formula & space group & case & theory & Eu IS vs. EuF$_3$ [mm/s] & Eu quadrupole coupling constant [mm/s] & principal component of the electric field gradient at the europium site [×10²¹ V/m²] & EFG asymmetry parameter η at the Eu site \\
\hline
tetragonal PbEuTe$_2$ & P4/mmm & Mössbauer hyperfine parameters of 151Eu & r²SCAN+rVV10 & -11.9 & 1.13 & 0.90 & 0.03 \\
Ba2Eu(AsO4)2 & R-3m & 151Eu Mössbauer spectrum & r²SCAN & -15.5 & -26.51 & -21.1 & 0.00 \\